PET-OMat-S (machine-learned potential) gives HfZr₃Mo₂Si₄ [Immm] a volume of the conventional unit cell of 682.6 Å³ and a number of formula units Z of 4.

revTPSS gives marcasite-type OsP₂ [Pnnm] a volume of the conventional unit cell (6 atoms) of 87.56 Å³.

r2SCAN+SOC predicts that Zr₄SnPN₂ [P6̄m2] has a volume of the conventional unit cell of 130.4 Å³, a number of formula units Z of 1 and a volume per atom of 16.30 Å³.

r2SCAN+rVV10 gives YMn₃Al₃GaO₁₂ [R3̄] (remark: not the ground state) a volume of the conventional unit cell (hexagonal axes) of 559.6 Å³, a number of formula units Z of 3 and a volume per atom of 9.326 Å³.